* MgMn2Se4 in Fd-3m: r²SCAN convex hull distance ΔE_hull 54 meV atom⁻¹, energy of cohesion 3.54 eV/atom, density of states at the Fermi energy 0.44 per eV per atom, bare Sommerfeld coefficient 7.28 mJ/(mol K²), ρ 4.69 g/cm3